| Crystal | Space group | Theory | Result |
|---|---|---|---|
| PuK4O4 | P-1, No. 2 | r2SCAN+rVV10 | net magnetic moment 0.00 μB per atom |
| Mg23La6Ge | Fm-3m, No. 225 | r2SCAN | unscreened plasma energy of free electrons 2.08 eV; lowest plasmon 10.91 eV; plasmonic quality −ε1/ε2 at 633 nm 0.62; sunlight absorbed by an opaque piece 33 %; daylight through a 10 nm film 24 %; mean interband ε2 from 800 to 2500 nm 53 |